SnSiGe2 (P-4m2) was studied in PET-OMAD-S (machine-learned potential), where its cell volume V equals 98.53 Å³ and its number of formula units Z equals 1. Na4Ba3Pd3 (Cmmm) was studied in r²SCAN+rVV10, where its cell volume V equals 1412 Å³ and its number of atoms in the cell equals 40. vacancy-ordered double perovskite Cs2SnCl6 (Fm-3m) was studied in PET-MAD-S 1.6 (machine-learned potential), where its cell volume V (Z = 4) equals 1147 Å³. Within SevenNet-l3i5 (machine-learned potential), LaNiFeAl2 (P4/nmm) is found to have a cell volume V (10 atoms) of 174.0 Å³. Within r²SCAN+D4, LaZrPt (P4/nmm) is found to have a cell volume V (6 atoms) of 154.5 Å³. MgMnPd2 (I4/mmm) was studied in r2SCAN meta-GGA, where its cell volume V equals 122.1 Å³ and its number of atoms in the cell equals 8. Na3GdCl6 (R-3) was studied in DFT (PBE), where its cell volume V (hexagonal axes, Z = 3) equals 854.4 Å³. Within rev-vdW-DF2, NbMoSe4 (P-6m2) is found to have a cell volume V of 125.9 Å³ and a number of formula units Z of 1. Within MACE-MPA-0 (machine-learned potential), Ti3Co2Cu3 (P-62m) is found to have a cell volume V of 108.7 Å³, a number of formula units Z of 1 and a volume per atom of 13.58 Å³. BaSrSn4As4 (P-3m1) was studied in HSE06 hybrid DFT, where its cell volume V (10 atoms) equals 305.8 Å³. SrLaCa2Au4Ga4 (C2/m) was studied in DFT (PBEsol), where its cell volume V (24 atoms) equals 528.9 Å³. Sc2Ag3 (I4/mmm) was studied in HSE06 hybrid DFT, where its cell volume V equals 194.4 Å³ and its number of atoms in the cell equals 10. Within PET-OMAD-S (machine-learned potential), Mg5CdSe6 (P31m) is found to have a cell volume V of 317.7 Å³ and a number of atoms in the cell of 12. Within MS0, LiBSe2 (I-42d) is found to have a cell volume V (Z = 4) of 281.7 Å³. Nb3Ru (Fm-3m) was studied in DFT (PBEsol), where its cell volume V (Z = 4) equals 260.0 Å³. Zn3Sb2 (trizinc diantimonide) (Pn-3m) was studied in DFT (PBEsol), where its cell volume V equals 244.1 Å³ and its number of formula units Z equals 2. Pb3ZnTe4 (P-43m) was studied in GFN1-xTB (tight binding), where its cell volume V equals 321.0 Å³ and its number of atoms in the cell equals 8. BaCaMgAu2 (I-4m2) was studied in r2SCAN meta-GGA, where its cell volume V equals 280.7 Å³ and its number of formula units Z equals 2. InYAl2N4 (P3m1) was studied in MACE-MPA-0 (machine-learned potential), where its cell volume V (8 atoms) equals 110.0 Å³. Within r2SCAN meta-GGA, GdCuSn (P63mc) is found to have a cell volume V (Z = 2) of 131.7 Å³. Within r2SCAN meta-GGA, Pd2Si (R-3m) is found to have a cell volume V (hexagonal axes) of 266.6 Å³ and a number of atoms in the cell of 18. Within r²SCAN+U, FeB2O4 (R-3) is found to have a cell volume V (hexagonal axes) of 1087 Å³ and a number of atoms in the cell of 126. Within PET-MAD-S 1.6 (machine-learned potential), Na2ZnGeSe4 (Pc) is found to have a cell volume V (Z = 2) of 422.8 Å³. Within DFT (PBEsol), Lu2Cu2SrPbSe6 (Amm2) is found to have a cell volume V (24 atoms) of 544.9 Å³. Within r2SCAN meta-GGA, TaNSe (C2/m) is found to have a cell volume V of 489.5 Å³ and a number of formula units Z of 8. InGa3PAs3 (Pm) was studied in SevenNet-l3i5 (machine-learned potential), where its cell volume V equals 194.9 Å³, its number of formula units Z equals 1 and its volume per atom equals 24.36 Å³. Within r2SCAN meta-GGA, RbLiCl2 (Cmcm) is found to have a cell volume V of 428.6 Å³ and a number of formula units Z of 4. Within MACE-MPA-0 (machine-learned potential), MoRe3 (P-6m2) is found to have a cell volume V of 61.45 Å³ and a number of formula units Z of 1. Within DFT (PBEsol), Li2SrSiS4 (I-42m) is found to have a cell volume V of 317.6 Å³ and a number of atoms in the cell of 16. Within r2SCAN meta-GGA, davemaoite (monocalcium silicate) (Pm-3m) is found to have a cell volume V (5 atoms) of 45.53 Å³ and a volume per atom of 9.107 Å³. BaSrPt2Ge6 (Amm2) was studied in DFT (PBEsol), where its cell volume V equals 413.6 Å³ and its number of formula units Z equals 2. CsYTe3O8 (R-3) was studied in B3LYP, where its cell volume V (hexagonal axes, 78 atoms) equals 1434 Å³.